Computed values

Within r2SCAN meta-GGA, triclinic SrHf₁₅O₃₁ (P1) (remark: with most of the surface rearranged) is found to have a flatness of the minimum-surface-energy crystal shape of 1.07, a surface area fraction of the dominant form on the equilibrium crystal shape of 27 % and a particle sphericity from the Wulff construction of 0.87.